DFT results

Crystal & Symmetry & Method & Average net Bader charge per V atom [e] & Average net Bader charge per As atom [e] \\
\hline
vanadium arsenide (V$_5$As) & Cmmm, no. 65 & DFT (r2SCAN) & 0.27 & -1.37 \\